Simulation summary

Cs4K3NaCl8 in R-3m by r2SCAN+rVV10 → volume of the conventional unit cell (hexagonal axes, 48 atoms) 1643 Å³, volume per atom 34.22 Å³